Computed values

monoclinic Sr$_2$Ru$_2$Ga$_3$ in C2/m; r2SCAN; convex hull distance ΔE$_{hull}$ 71 meV atom⁻¹; cohesion energy 3.86 eV per atom; electronic DOS g(E$_F$) 0.57 per eV per atom; band-structure Sommerfeld coefficient γ$_{band}$ 9.31 mJ/(mol K²); density 6.46 g/cm3
orthorhombic Ta$_2$NbRh$_3$ in Pmma; r2SCAN; convex hull distance ΔE$_{hull}$ 37 meV atom⁻¹; cohesion energy 6.92 eV per atom; electronic DOS g(E$_F$) 0.77 per eV per atom; band-structure Sommerfeld coefficient γ$_{band}$ 10.80 mJ/(mol K²); density 13.51 g/cm3; ΔH$_f$ (incl. SOC) -0.480 eV per atom